When AlAu5 (Cmmm) is calculated with DFT (r2SCAN), the permittivity at 633 nm (ε1) is -9.3 and the permittivity at 633 nm (ε2) is 8.2.

When rock-salt MnN (Fm-3m) is calculated with DFT (r2SCAN), the permittivity at 633 nm (ε1) is -8.0 and the permittivity at 633 nm (ε2) is 10.

We ran DFT (r2SCAN) on Al4La2MgPt3 (P-4m2) and found that its permittivity at 633 nm (ε1) is -5.2 and its permittivity at 633 nm (ε2) is 13.

When Ga6Ir4Sr (P-6m2) is calculated with DFT (r2SCAN), the permittivity at 633 nm (ε1) is -6.0 and the permittivity at 633 nm (ε2) is 21.

We ran DFT (r2SCAN) on Ba2PtSn6 (P-3m1) and found that its permittivity at 633 nm (ε1) is -1.9 and its permittivity at 633 nm (ε2) is 20.

When ScNi4Cu8 (I4/mmm) is calculated with DFT (r2SCAN), the permittivity at 633 nm (ε1) is -5.3 and the permittivity at 633 nm (ε2) is 21.

When Ga4Pt4Sc3 (Immm) is calculated with DFT (r2SCAN), the permittivity at 633 nm (ε1) is -0.92 and the permittivity at 633 nm (ε2) is 17.

We ran DFT (r2SCAN) on Sr4InGe3 (Pmm2) and found that its permittivity at 633 nm (ε1) is 11 and its permittivity at 633 nm (ε2) is 12.

We ran DFT (r2SCAN) on Ir2NiY4 (R-3m) and found that its permittivity at 633 nm (ε1) is -2.7 and its permittivity at 633 nm (ε2) is 15.

When Ga5Yb (I4/mmm) is calculated with DFT (r2SCAN), the permittivity at 633 nm (ε1) is -1.4 and the permittivity at 633 nm (ε2) is 28.

We ran DFT (r2SCAN) on ordered Hf0.75Zr0.25As (P3m1) and found that its permittivity at 633 nm (ε1) is -2.6 and its permittivity at 633 nm (ε2) is 18.

When La3Pd5Si (Imma) is calculated with DFT (r2SCAN), the permittivity at 633 nm (ε1) is 1.0 and the permittivity at 633 nm (ε2) is 18.

We ran DFT (r2SCAN) on LaAg3Ti4O12 (Im-3) and found that its permittivity at 633 nm (ε1) is 9.5 and its permittivity at 633 nm (ε2) is 5.0.

When Sr3Au2Al4 (C2/m) is calculated with DFT (r2SCAN), the permittivity at 633 nm (ε1) is -11 and the permittivity at 633 nm (ε2) is 7.7.

When LaNb6Sn5 (R-3m) is calculated with DFT (r2SCAN), the permittivity at 633 nm (ε1) is 4.1 and the permittivity at 633 nm (ε2) is 20.

We ran DFT (r2SCAN) on AuBa2Zn2 (C2/m) and found that its permittivity at 633 nm (ε1) is -9.6 and its permittivity at 633 nm (ε2) is 9.5.

When PRhZr (P2_1/m) is calculated with DFT (r2SCAN), the permittivity at 633 nm (ε1) is 13 and the permittivity at 633 nm (ε2) is 25.

When Ag3MgY4 (Pmmm) is calculated with DFT (r2SCAN), the permittivity at 633 nm (ε1) is -3.2 and the permittivity at 633 nm (ε2) is 11.

When Bi2Ca2Zn (Ibam) is calculated with r²SCAN+rVV10, the permittivity at 633 nm (ε1) is 19 and the permittivity at 633 nm (ε2) is 13.

When CuGa2PdTi2 (P-6m2) is calculated with DFT (r2SCAN), the permittivity at 633 nm (ε1) is -1.4 and the permittivity at 633 nm (ε2) is 22.

We ran DFT (r2SCAN) on C4CuZr6 (Cmcm) and found that its permittivity at 633 nm (ε1) is 3.9 and its permittivity at 633 nm (ε2) is 13.

When ordered Cs0.5Na0.5N2 (I4_1/amd) is calculated with DFT (r2SCAN), the permittivity at 633 nm (ε1) is -0.39 and the permittivity at 633 nm (ε2) is 0.12.

We ran DFT (r2SCAN) on ZnGa3Al4 (Imm2) and found that its permittivity at 633 nm (ε1) is -53 and its permittivity at 633 nm (ε2) is 28.

When AuNSc3 (Pm-3m) is calculated with DFT (r2SCAN), the permittivity at 633 nm (ε1) is 11 and the permittivity at 633 nm (ε2) is 13.

When Ba2CuGa6Ir (R-3m) is calculated with DFT (r2SCAN), the permittivity at 633 nm (ε1) is 4.2 and the permittivity at 633 nm (ε2) is 21.

When Al5BiSr5 (P-6m2) is calculated with DFT (r2SCAN), the permittivity at 633 nm (ε1) is -3.2 and the permittivity at 633 nm (ε2) is 19.

When AlTiZn6 (Cmmm) is calculated with DFT (r2SCAN), the permittivity at 633 nm (ε1) is -2.9 and the permittivity at 633 nm (ε2) is 36.

When CaAg2Ge (Cmc21) is calculated with DFT (r2SCAN), the permittivity at 633 nm (ε1) is -0.90 and the permittivity at 633 nm (ε2) is 23.

We ran DFT (r2SCAN) on CaNi2Si (Pmmn) and found that its permittivity at 633 nm (ε1) is -1.1 and its permittivity at 633 nm (ε2) is 16.

We ran DFT (r2SCAN) on SSc5Sn3 (P6_3/mcm) and found that its permittivity at 633 nm (ε1) is 4.9 and its permittivity at 633 nm (ε2) is 20.

When CaNi2Zn5 (Immm) is calculated with DFT (r2SCAN), the permittivity at 633 nm (ε1) is -11 and the permittivity at 633 nm (ε2) is 12.

When Ag4Mg2SrZn (R-3m) is calculated with DFT (r2SCAN), the permittivity at 633 nm (ε1) is -15 and the permittivity at 633 nm (ε2) is 14.